DFT results

| formula | space group | case | functional | remark | result |
|---|---|---|---|---|---|
| monoclinic CaRhGe | #14 | - | r2SCAN | - | principal component of the electric field gradient at the germanium site -9.04 ×10²¹ V/m²; η of the EFG at Ge 0.96; absolute value of eQV_zz/h at the germanium nucleus 42.8 MHz; position of the highest-frequency peak in the germanium NQR spectrum 6.57 MHz |
| ruthenium/In2AsP(001) Schottky junction | - | - | r2SCAN with HSE06 band edges | this method failed a lab check: a barrier's change between two contacts on one III–V crystal; this method failed a lab check: a barrier's change between two nitrides or other such compounds on Si or Ge | n-type SBH 0.00711 eV; p-type SBH 0.744 eV |
| Ga2Al5As4Sb3 | R3m | - | r2SCAN+D4 | doubtful: it includes the strain energy of another functional's geometry | E_f -0.38 eV per atom |
| monoclinic InGaBP3 | #8 | - | PBEsol | - | softest optical mode frequency at q = 0 (negative if unstable) 76.64 cm^-1; average κ_L at 300 K 27.43 W/mK; isotropic average of the lattice thermal conductivity tensor at 300 K in the absence of isotopic disorder 27.96 W/mK |
| tetragonal MgHf2Ni9 | #123 | - | PET-OMat-S (machine-learned potential) | - | softest optical mode frequency at q = 0 (negative if unstable) 83.04 cm^-1 |
| monoclinic La3Ge2Si2 | #12 | - | r2SCAN | - | Re ε_r at 633 nm wavelength 3.4; absorptive part ε_2 of the complex permittivity for 633 nm light 20 |
| (SBr3)(AsF6) | P21/c | - | r2SCAN+rVV10 | - | E_f -1.51 eV per atom |
| orthorhombic MnFeO(BO3) | #62 | (0 1 0) slab, outermost layer MnFeO(BO3), subsurface MnFeO(BO3) | r2SCAN+U | - | surface relaxation Δz of the outer Mn atoms (relative to the slab center, outward positive) -0.14 Å; surface relaxation Δz of the outer Fe atoms (relative to the slab center, outward positive) -0.20 Å; surface relaxation Δz of the outer B atoms (relative to the slab center, outward positive) -0.15 Å |
| monoclinic MnTaO4 | #13 | (0 1 1) slab, outermost layer O, subsurface Mn | r2SCAN+U | - | surface relaxation Δz of the outer O atoms (relative to the slab center, outward positive) -0.11 Å |
| tetragonal ReAlSn | #107 | - | LDA | - | E_f -0.02 eV per atom |
| PbCoOsO6 | P312 | 189Os Mössbauer spectrum | r2SCAN | - | Os isomer shift relative to a ¹⁸⁹Ir source -1.45 mm/s |
| orthorhombic Na3Ca2TaO6 | #70 | - | r2SCAN | - | single-crystal elastic constant C11 160 GPa; single-crystal elastic constant C12 63.6 GPa; single-crystal elastic constant C13 42.9 GPa; single-crystal elastic constant C22 148 GPa; single-crystal elastic constant C23 55.2 GPa; single-crystal elastic constant C33 212 GPa |